Computed values

We ran DFT (r2SCAN) on Ca4Ru2O9 [P21/c] and found that its conduction-band density-of-states effective mass is 5.9 m_e, its effective conduction band density of states (300 K) is 3.6e+20 per cm³, its energy separation to the next conduction band of the same spin is 0.00 eV, its hole effective mass mh* is 5.4 m_e, its valence-band density-of-states effective mass is 7.4 m_e and its effective DOS Nv (T = 300 K) is 5.1e+20 per cm³.
We ran DFT (r2SCAN) on Ti3GeN2 [P63/mmc] and found that its shear modulus μ is 125 GPa and its Young modulus is 313 GPa.
We ran DD-RSH-CAM on Bi_Ca in orthorhombic calcium bismuth tantalate (remark: further charges may be stable) and found that its trap level Et − Ev (+/0) is 4.79 eV and its trap depth Ec − Et (+/0) is 0.21 eV.
We ran DFT (r2SCAN) on Ru on Si(001) and found that its interfacial energy γ is -0.498 J/m^2.
When triclinic Sr3Hf3Sb2P4 [P-1] is calculated with DFT-PBEsol, the lowest zone-center optical phonon frequency (negative if imaginary) is 72.52 1/cm.
We ran DFT (r2SCAN) on N on O's site next to P on Si's site in HfSiO4 [I41/amd] (remark: N_O–P_Si(-4) has rearranged away from the named sites; some electrons of N_O–P_Si(-4) may be the host's own) and found that its trap level Et − Ev (2−/4−) is 6.00 eV.
When cubic ZrPtPb [F-43m] is calculated with DFT (r2SCAN), the NN Pt–Pb separation is 2.80 Å and the NN Zr–Pt separation is 2.80 Å.
When the (20-25) surface of AgAsF6 [R-3] is calculated with band alignment in G0W0 (on r2SCAN's bands) (remark: a learned potential puts a cut that couldn't be used 0.35 J/m² lower), the G0W0 ionization potential of the most stable surface is 9.76 eV and the G0W0 electron affinity of the most stable surface is 3.27 eV.
We ran GW (G0W0 from r2SCAN) on ordered inverse spinel magnesium indate [P4_122] and found that its calculated minimum direct band gap is 3.63 eV, its Z(VBM) is 0.76, its quasiparticle residue at the bottom of the conduction band is 0.83, its calculated Eg (with SOC) is 3.60 eV and its calculated smallest direct gap including spin–orbit coupling (SOC) is 3.63 eV.
When Tl4TeSe2 [Cmcm] is calculated with r2SCAN+rVV10, the principal component of the electric field gradient at the tellurium site is -31.7 ×10²¹ V/m², the electric field gradient asymmetry η at the tellurium nucleus is 0.64, the principal component of the electric field gradient at the selenium site is 24.4 ×10²¹ V/m² and the electric field gradient asymmetry η at the selenium nucleus is 0.03.
We ran r2SCAN+rVV10 on Fd-3m NdPt2(110) on F-43m CdSe(110) (remark: this method failed a lab check: work of separation) and found that its work of interfacial separation is 1.52 J/m^2.
When rhombohedral In3AlO6 [R-3] is calculated with DFT (r2SCAN), the C15 is 21.4 GPa.
When monoclinic Sc4SbSe2S [P2/m] is calculated with DFT (r2SCAN), the number of electrons in occupied 4p states per Se atom is 4.8, the occupied Se 4p band center relative to the Fermi level is -4.94 eV, the number of electrons in occupied 3p states per S atom is 4.8 and the occupied S 3p band center relative to the Fermi level is -5.57 eV.
When the orthorhombic MnGeO4 (100) surface [Pnma] is calculated with r2SCAN+rVV10, the semilocal ionisation potential IP = E_vac − EV is 8.33 eV and the surface χ (semilocal DFT) is 6.49 eV.
When trigonal TaCoNiAl [P3m1] (3:3 superlattice) is calculated with PBEsol+SOC, the net spin moment is 0.22 μ_B/atom.
When orthorhombic La5CoZn2 [Pbam] is calculated with DFT (r2SCAN), the ε2 at 0.5 eV excluding the intraband (Drude) term is 71, the ε2 at 0.75 eV excluding the intraband (Drude) term is 45, the ε2 at 1 eV excluding the intraband (Drude) term is 40, the ε2 at 1.25 eV excluding the intraband (Drude) term is 37, the ε2 at 1.5 eV excluding the intraband (Drude) term is 30 and the ε2 at 2 eV excluding the intraband (Drude) term is 21.